Computed values

1. Sr2(SO3)(SO4) (space group Cm, monoclinic): r2SCAN (remark: without LO-TO splitting) highest-frequency Γ mode without LO–TO splitting 1123 cm^-1
2. Sc6O (space group P-31m, trigonal), under an applied pressure of 0.5 GPa: MACE-MPA-0 (machine-learned potential) (remark: without LO-TO splitting) highest-frequency Γ mode without LO–TO splitting 379 cm^-1